Simulation summary

crystal  symmetry  method  result
lead aluminate (PbAl2O4)  Ama2, no. 40  DFT-PBE  unit-cell volume 413.8 Å³; number of formula units Z 4
Au1 Rh1 Sc2  P4/mmm, no. 123  r²SCAN+rVV10  unit-cell volume (Z = 1) 71.05 Å³